Simulation summary

## AlTi3N4 (Pm-3m, No. 221)
r2SCAN results
Raman scattering efficiency S of the strongest mode: 0 ×10⁻⁹ per cm per sr
Raman scattering efficiency integrated over the whole spectrum: 0 ×10⁻⁹ per cm per sr